Computed values

* ScZrRuRh [P4mm]: DFT-r2SCAN unit-cell volume 68.04 Å³, number of atoms in the cell 4
* As2S5 [P21/c]: DFT-r2SCAN conventional cell volume (28 atoms) 794.9 Å³, volume per atom 28.39 Å³